When the lanthanum rhenium oxide La₂ReO₅ (I4/m) is calculated with r²SCAN+rVV10, the volume is 14.9 Å³/atom.

We ran r²SCAN on the lutetium copper arsenide LuCuAs₂ (P4/nmm) and found that its single-crystal elastic constant C11 is 180 GPa, its single-crystal elastic constant C12 is 74.2 GPa, its single-crystal elastic constant C13 is 61.7 GPa, its single-crystal elastic constant C33 is 145 GPa, its single-crystal elastic constant C44 is 42.3 GPa and its single-crystal elastic constant C66 is 57.2 GPa.